DFT results

FeNi2Rh (P4/mmm) by r2SCAN => unit cell volume (4 atoms) 47.52 Å³, volume per atom 11.88 Å³
GeO5RhY (Pbam) by r2SCAN => volume of the unit cell 361.9 Å³, number of atoms in the cell 32